With r2SCAN, we obtain for tetragonal Ir₄MoTi₅ (space group No. 123) a mean imaginary dielectric constant ε₂ due to interband transitions at wavelengths of 800 to 2500 nm of 39.
Calculations on tetragonal Ir₃V₂Mg (space group No. 123) with r2SCAN yield a DOS at EF of 0.56 per eV per atom.
With r2SCAN+rVV10 shifted to the HSE06 gap, we obtain for monoclinic C₁₈H₂₀N₂O₆S₂ (space group No. 5) a direct absorption onset at α = 1 μm⁻¹ of 4.45 eV, a calculated optical absorption onset relative to Eg of 0.29 eV, a direct absorption onset at α = 10 μm⁻¹ of 5.46 eV, a linear absorption coefficient (direct transitions, 589 nm) of 0.00 per μm and a theoretical maximum power conversion efficiency of a 0.5 μm thick solar cell from direct absorption of 0.0 %.
Calculations on orthorhombic TlKCs₂As₂ (space group No. 72) with r2SCAN+rVV10 yield an energy above hull (E_hull) of 0.0 meV per atom, an atomisation energy per atom of 2.35 eV/atom, a mass per unit volume of 4.98 g/cm^3 and a formation energy with SOC of -0.525 eV/atom.
Calculations on BaPdAuIn (space group R3m) with r2SCAN yield a DOS at EF of 0.47 per eV per atom.
Calculations on orthorhombic Ir₂CoMo (space group No. 63) with r2SCAN yield a Mo 4d orbital occupancy per atom of 5.2, a normalized first moment of the occupied Mo 4d projected density of states about EF of -3.62 eV, a Co 3d orbital occupancy per atom of 7.7, a normalized first moment of the occupied Co 3d projected density of states about EF of -2.67 eV, an Ir 5d orbital occupancy per atom of 7.9 and a normalized first moment of the occupied Ir 5d projected density of states about EF of -3.84 eV.
Calculations on monoclinic GeNbTe₆ (space group No. 6) with r2SCAN+rVV10 yield a hyperbolic window width ΔE of 0.00 eV, a chroma C* of 0.0, a lightness index L* of 74, an a* of 0.00, a CIE 1976 colour parameter b* of 0.0 and a lowest of the three principal plasma energies of 1.19 eV.
With r2SCAN+SOC, we obtain for conduction-band electrons in rhombohedral HgCaO₂ (space group No. 166) a 300 K Seebeck coefficient when doped to 1e+18 carriers per cubic centimeter of -609 uV/K, a 300 K Seebeck coefficient when doped to 1e+19 carriers per cubic centimeter of -413 uV/K, a 300 K Seebeck coefficient when doped to 1e+20 carriers per cubic centimeter of -227 uV/K and a 300 K Seebeck coefficient when doped to 1e+21 carriers per cubic centimeter of -76 uV/K.
Calculations on cubic AlWTi₂ (space group No. 225) with LDA (VWN) yield a calculated band gap of 0.00 eV.
With r2SCAN, we obtain for the (112) face of tetragonal NbYO₄ (space group No. 88) (top layer O, then 2 O, from the bulk band edges) a surface ionisation energy of 7.71 eV.
Calculations on rhombohedral Zn₄NaAs₃ (space group No. 166) with LAK yield a calculated band gap of 0.56 eV.
With r2SCAN, we obtain for ErFe6Ge6 (space group P6/mmm) a ρλ along the worst axis of 26.9 ×10⁻¹⁶ Ω m².
Calculations on rhombohedral Cr₃ScMg₂S₈ (space group No. 166) with r2SCAN shifted to the HSE06 gap yield a n(E ⊥ c) at 589 nm of 2.72 and a n (E ∥ c, λ = 589 nm) of 2.68.
Calculations on trigonal ZrHf₄SSe₉ (space group No. 156) with r2SCAN+D3(BJ)-ATM yield a conduction-band effective mass of 0.68 m_e.
Calculations on monoclinic NaAgC₂N₂ (space group No. 15) with r2SCAN yield a frequency of the most intense IR-active phonon of 2206 cm-1, an absolute infrared intensity of the most intense band of 245 km/mol, a combined IR intensity of all vibrational modes of 653 km/mol and a highest polar LO phonon frequency of 2215 cm-1.
With r2SCAN with HSE06 band edges, we obtain for substitutional Mn on the Si site (MnSi) in 3C-SiC (space group No. 216) a (0/-) defect level above the top of the valence band of 2.01 eV and a (0/-) defect level below the bottom of the conduction band of 0.22 eV.
With r2SCAN+rVV10, we obtain for SnGe3Se4 (space group Pm) a second-order elastic constant C11 of 36.7 GPa, a second-order elastic constant C12 of 34.0 GPa, a second-order elastic constant C13 of 11.1 GPa, a second-order elastic constant C22 of 86.3 GPa, a second-order elastic constant C23 of 11.1 GPa and a second-order elastic constant C33 of 50.4 GPa.
With PBEsol, with independent particles, we obtain for cubic Pd₃Hf₄Se (space group No. 229) (gap: HSE06, wavelength: 248, period: 100, width: 30, height: 150) a Re(ñ) of the film at 248 nm of 2.35 and an imaginary part of the film's refractive index at 248 nm of 2.61.
With HSE06, we obtain for orthorhombic Pt₂Ta (space group No. 71) (sheared by +3.6% between the [100] and [010] axes) a lowest q = 0 optical phonon frequency ν_opt (minus sign if imaginary) of 105.0 cm-1.
With r2SCAN with HSE06 band edges, we obtain for substitutional Al on the Mg site (AlMg) in cubic ZnMg₃O₄ (space group No. 221) a (+/0) defect level above the top of the valence band of 4.17 eV and a (+/0) defect level below the bottom of the conduction band of 0.03 eV.
Calculations on monoclinic IrYCaGe₂ (space group No. 12) with r2SCAN yield a ρλ along the worst axis of 101 ×10⁻¹⁶ Ω m².
Calculations on the (001) surface of Co3Ni4Cu (space group P4/mmm) with r2SCAN yield a γ_surf of 2.05 J m-2.
With r2SCAN, we obtain for hexagonal W₅N₆ (space group No. 193) (temperature: 300, grain: 20) (remark: without scattering by electrons; metallic, and in good metals electrons carry most of the heat; the lattice part leaves out scattering by electrons, so may be too high) a lattice contribution to the thermal conductivity at 300 K, maximized over direction (Boltzmann equation, r2SCAN functional) of 17.52 W/(m·K), a direction-averaged phonon thermal conductivity of the isotopically pure crystal at 300 K from the Boltzmann transport equation with r2SCAN of 14.86 W/(m·K), an a-axis lattice thermal conductivity at 300 K (r2SCAN, phonon BTE) of 17.52 W/(m·K), a κph(300 K) parallel to b from the Peierls–Boltzmann equation at the r²SCAN level of 17.52 W/(m·K) and a κL along c at 300 K (r2SCAN-BTE) of 8.19 W/(m·K).
Calculations on orthorhombic In₂ZnCa₃ (space group No. 65) with r2SCAN yield a Zn-site Vzz of -1.24 ×10²¹ V/m², an asymmetry parameter η of the Zn EFG tensor of 0.46, a Zn quadrupolar coupling constant CQ (absolute value) of 3.66 MHz, a maximum zinc nuclear quadrupole resonance (NQR) frequency of 1.06 MHz, an In-site Vzz of 1.04 ×10²¹ V/m² and an asymmetry parameter η of the In EFG tensor of 0.18.